First-principles data

2H-CuAlO2, -3.6% biaxial strain parallel to (11-20) by DFT-r2SCAN => strain perpendicular to the (11-20) plane 2.330 %
h-ZrRuP [#189], -0.5% biaxial strain parallel to (11-20) by DFT-r2SCAN => strain perpendicular to the (11-20) plane 0.451 %